DFT results

| Crystal | Symmetry | Theory | Result |
|---|---|---|---|
| ε-indium monoselenide | - | DFT-LDA | unit-cell volume (Z = 4) 225.7 Å³ |
| Pb3WO5BrCl | Cmcm | r2SCAN meta-GGA | unit-cell volume (44 atoms) 840.7 Å³; volume per atom 19.11 Å³ |
| La₂RuScO₆ | I4/m, #87 | r2SCAN meta-GGA | unit-cell volume 255.5 Å³; number of formula units Z 2 |
| PtNiSi₂ | P4mm, #99 | DFT-LDA | unit-cell volume (Z = 1) 51.06 Å³; volume per atom 12.76 Å³ |